DFT results

Task: estimate the r2SCAN meta-GGA result for Au5In4Al in P1.
Answer: main component Vzz of the EFG tensor at Al 1.79 ×10²¹ V/m², asymmetry parameter of the electric field gradient at Al 0.86, Al quadrupolar coupling magnitude 6.33 MHz and highest-frequency Al NQR line 1.71 MHz